DFT-PBEsol run on TiNbZr4Zn6 (I4/mmm) finished: cell volume = 407.6 Å³, number of formula units Z = 2, volume per atom = 16.98 Å³
DFT-PBEsol run on Cs2La4Th2Ge5Se7 (P1) finished: cell volume = 621.8 Å³, number of atoms in the cell = 20